{"compound": "K2Mo3O10", "space_group": "C2/c", "method": "r2SCAN+rVV10", "E_f [eV per atom]": -2.22}
{"compound": "PdTeSe", "space_group": "P3m1", "method": "r2SCAN meta-GGA", "crystal density [g/cc]": 7.70, "energy relative to competing phases [meV atom⁻¹]": 7, "energy of cohesion [eV per atom]": 3.29, "electronic DOS g(EF) [per eV per atom]": 0.42}
{"compound": "IrFe", "space_group": "Pm-3m", "system": "transition: Néel", "method": "PBE linear response, Monte Carlo", "Néel temperature from linear-response theory [K]": 871}
{"compound": "Sn2Pb13Ta2Se3", "space_group": "P-6m2", "method": "r2SCAN meta-GGA", "crystal density [g/cc]": 10.39, "energy relative to competing phases [meV atom⁻¹]": 50, "energy of cohesion [eV per atom]": 3.51, "electronic DOS g(EF) [per eV per atom]": 0.48}
{"compound": "LuSF", "space_group": "Pnma", "method": "DFT (PBE)", "crystal density [g/cc]": 6.59, "energy relative to competing phases [meV atom⁻¹]": 10, "energy of cohesion [eV per atom]": 5.70, "observed": "LuSF (hexagonal β, P63/mmc): density 6.73 g/cm³ (X-ray density)"}
{"compound": "Ti2SiGe", "space_group": "Pmma", "method": "DFT-LDA", "lowest zone-centre optic mode frequency (negative when imaginary) [cm^-1]": 92.74}
{"compound": "CdAlBr3Cl", "space_group": "P-1", "system": "(001) surface", "method": "HSE06, with the vacuum from r2SCAN+rVV10", "E_vac − E_VBM (HSE06) [eV]": 6.62, "electron affinity χ of the lowest-energy surface calculated with HSE06 [eV]": 3.04}
{"compound": "Cs2HI3Cl2", "space_group": "C2/m", "method": "r2SCAN meta-GGA", "V/N [Å^3/atom]": 40.8}
{"compound": "FeMgCaH6", "space_group": "F-43m", "method": "DFT (PBE)", "k²_max (thickness-shear mode) [%]": 17.0, "highest e31,f of a substrate-clamped film [C/m2]": 1.30, "maximum piezoelectric energy-harvesting FOM (e31,f)²/(ε_0ε_r) [GPa]": 10.2}
{"compound": "La2BiO2", "space_group": "I4/mmm", "method": "r2SCAN meta-GGA", "crystal density [g/cc]": 7.27, "energy relative to competing phases [meV atom⁻¹]": -101, "energy of cohesion [eV per atom]": 6.09, "electronic DOS g(EF) [per eV per atom]": 0.15}
{"compound": "PtHg2Br6", "space_group": "P-1", "method": "r2SCAN+rVV10", "V/N [Å^3/atom]": 28.4}
{"compound": "potassium bicarbonate", "space_group": "P1", "method": "r2SCAN, of the electrons alone, at long wavelengths", "optical refractive index": 1.465, "n_max − n_min": 0.184}
{"compound": "La3ScSb3Te2", "space_group": "P63/mcm", "method": "r2SCAN+rVV10", "V/N [Å^3/atom]": 29.1}
{"compound": "Cu2GaS2Br", "space_group": "I-4m2", "method": "r2SCAN+rVV10", "crystal density [g/cc]": 4.83, "energy relative to competing phases [meV atom⁻¹]": 18, "energy of cohesion [eV per atom]": 3.74}
{"compound": "LaSbTe", "space_group": "P4/nmm", "method": "r2SCAN+rVV10", "E_f [eV per atom]": -1.49}
{"compound": "Nb2BaO4", "space_group": "Pbcm", "system": "gap: HSE06, wavelength: 589, thickness: 500", "method": "an independent-particle absorption spectrum (r2SCAN, shifted to HSE06's gap)", "computed blueshift of the optical absorption onset from the electronic band gap [eV]": 0.13, "refractive index at a wavelength of 589 nm": 2.97, "birefringence at 589 nm": 1.101}